| Compound | Space group | Case | Functional | Remark | Result |
|---|---|---|---|---|---|
| WTiTa2Si4 | Pmm2, no. 25 | - | hybrid DFT (HSE06) | - | theoretical band gap 0.0 eV |
| Al3Cu2NiZr2Sc | Amm2, no. 38 | - | DFT (r2SCAN) | - | unscreened Drude plasma energy 3.03 eV; smallest principal value of unscreened ħω_p 2.64 eV; lowest plasmon energy 15.73 eV; opaque-surface solar absorptance α_sol 44 %; luminous transmittance of a 10 nm thick film 24 %; spectral width of the hyperbolic regime 0.00 eV |
| Ti2Ni2GaSb | I-42d | Ge on Sb's site | hybrid DFT (HSE06) | - | (0/-1) acceptor level above the valence band 0.04 eV; (0/-1) acceptor level below the conduction band 0.67 eV |
| Al2InSbAs2 | P3m1, no. 156 | - | hybrid DFT (HSE06) | - | theoretical minimum direct band gap 1.028 eV |
| SnCuTi2 | Cmmm, no. 65 | - | DFT (r2SCAN) | the magnetic order is undecided | maximum atomic magnetic moment μ_max 0.51 Bohr magnetons; saturation magnetisation μ_0M_s 0.00 T; modulus of the electron spin polarization P(EF) 0.00 %; E(lowest non-FM order) − E(FM) -1 meV per magnetic atom |
| RhPd3Te8 | C2/m, no. 12 | - | r2SCAN+rVV10 | - | ρλ along the worst axis 32.3 ×10⁻¹⁶ Ω m² |
| Al10Fe2Hf | Cmcm, no. 63 | - | DFT (r2SCAN) | - | stiffness coefficient c11 247 GPa; stiffness coefficient c12 67.4 GPa; stiffness coefficient c13 70.4 GPa; stiffness coefficient c22 255 GPa; stiffness coefficient c23 72.1 GPa; stiffness coefficient c33 236 GPa |
| IrLa2Ba | R3m, no. 160 | - | DFT (r2SCAN) | - | 5p orbital population per Ba atom (occupied states) 6.0; occupied Ba 5p band center relative to the Fermi level -14.63 eV; 5d orbital population per La atom (occupied states) 2.1; occupied La 5d band center relative to the Fermi level -2.04 eV; 4f orbital population per La atom (occupied states) 0.2; occupied La 4f band center relative to the Fermi level -2.39 eV |
| IrBaLi2Cl8 | P-1, no. 2 | - | r2SCAN+rVV10 | - | shortest Ir–Cl bond length 2.30 Å; shortest Li–Cl bond length 2.31 Å; shortest Ba–Cl bond length 3.12 Å |
| Bi2GeSe4 | R-3m | - | r2SCAN+SOC | The undoped crystal's own electrons and holes change the coefficient by 10 μV/K or more up to 10¹⁹ per cm³ at 600 K and up to 10²⁰ at 900 K, and the second set's often at heavier doping and lower temperature too. Those values hang on the gap, and on giving electrons and holes the same relaxation time. r2SCAN usually makes a gap too narrow. HSE06 gives these bands a gap of 0.33 eV | σ/τ (undoped, 300 K) 0.012 ×10¹⁸ per Ω m s; σ/τ (undoped, 600 K) 0.35 ×10¹⁸ per Ω m s; σ/τ (undoped, 900 K) 1.5 ×10¹⁸ per Ω m s |
| K2TcBrCl5 | I4mm | - | r2SCAN+rVV10 | - | antiferromagnetic transition temperature 17 K; magnetic transition temperature from mean-field theory (MFT) 31 K; Weiss temperature θW -78 K; magnon bandwidth 9.4 meV; largest spin-wave velocity 7.1 km/s; smallest spin wave velocity 1.9 km/s |
| ULaO2Cl2 | P4mm, no. 99 | 300 K | r2SCAN+U | - | third-order force as a percentage of the second-order force for classical thermal displacements 14; four-phonon percentage of the total scattering rate of heat-carrying phonons 8; tunnelling contribution as a percentage of thermal conductivity 5 |